Calculated properties

At the r2SCAN level, TlRb₂NO₄ (space group #44) shows a unit cell volume of 281.6 Å³, a number of atoms in the cell of 16 and a volume per atom of 17.60 Å³.

According to r2SCAN, Mg₂CdTe₃ (magnesium cadmium telluride) (space group #9) has a unit cell volume of 822.0 Å³ and a number of formula units Z of 4.

At the BEEF-vdW level, BiAsSe (space group #12) shows a unit cell volume of 355.9 Å³ and a number of formula units Z of 4.

According to r2SCAN, Y3Ni4Si4 (space group Immm) has a unit cell volume of 363.4 Å³ and a number of atoms in the cell of 22.

At the SCAN level, TaNbCo6 (space group P-6m2) shows a unit cell volume of 92.21 Å³, a number of formula units Z of 1 and a volume per atom of 11.53 Å³.

According to N12, Y2PtCu (space group P4/mmm) has a unit cell volume of 82.07 Å³, a number of formula units Z of 1 and a volume per atom of 20.52 Å³.

At the r2SCAN level, BaMgSe₂ (barium magnesium selenide) (space group #194) shows a unit cell volume of 220.3 Å³ and a number of atoms in the cell of 8.

According to PET-OMat-S (machine-learned potential), PbHgTe₂ (lead mercury telluride) (space group #123) has a unit cell volume of 254.7 Å³ and a number of formula units Z of 2.

According to PET-MAD-S 1.6 (machine-learned potential), BaAu₃Si (barium gold silicide) (space group #160) has a unit cell volume (hexagonal axes, Z = 3) of 351.9 Å³ and a volume per atom of 23.46 Å³.

According to r2SCAN, Ta4W3Ru (space group C2/m) has a unit cell volume (32 atoms) of 530.7 Å³.

At the r2SCAN level, stillwellite-type BaBPO₅ shows a unit cell volume (24 atoms) of 308.6 Å³ and a volume per atom of 12.86 Å³.

At the r2SCAN+D4 level, SbF₃ (space group #62) shows a unit cell volume of 251.0 Å³ and a number of formula units Z of 4.

According to r2SCAN+rVV10, Ta₂PtTe₆ (tantalum platinum telluride) (space group #12) has a unit cell volume of 494.6 Å³, a number of atoms in the cell of 18 and a volume per atom of 27.48 Å³.

At the r2SCAN+D3(BJ)-ATM level, Ba₂SrAl₂As₄ (barium strontium aluminum arsenide) (space group #12) shows a unit cell volume of 502.5 Å³, a number of atoms in the cell of 18 and a volume per atom of 27.92 Å³.

According to r2SCAN, Cu₂AsS₃ (space group #36) has a unit cell volume of 472.3 Å³ and a number of atoms in the cell of 24.

At the HSE06 level, MgCdZnS₃ (magnesium cadmium zinc sulfide) (space group #8) shows a unit cell volume (12 atoms) of 271.2 Å³.

According to r2SCAN, AlGa₂N₂As (space group #156) has a unit cell volume (Z = 2) of 171.7 Å³ and a volume per atom of 14.31 Å³.

According to rSCAN, CsCl-type RuSc has a unit cell volume of 32.55 Å³ and a number of atoms in the cell of 2.

According to r2SCAN, SrRuO4 (space group I41/a) has a unit cell volume (Z = 4) of 350.2 Å³.

According to BLYP, A15 GaV₃ (space group #223) has a unit cell volume (8 atoms) of 113.8 Å³.

At the r2SCAN level, Ni₄₇Ge₁₆Si (space group #139) shows a unit cell volume (128 atoms) of 1416 Å³ and a volume per atom of 11.06 Å³.

According to PBE, Fe₃HgC (iron mercury carbide) (space group #221) has a unit cell volume (Z = 1) of 60.59 Å³.

At the SevenNet-l3i5 (machine-learned potential) level, MgAl intermetallic (space group #221) shows a unit cell volume of 38.71 Å³ and a number of formula units Z of 1.

At the PET-MAD-S 1.6 (machine-learned potential) level, RuPtCuAl3 (space group I4/mmm) shows a unit cell volume (24 atoms) of 322.5 Å³.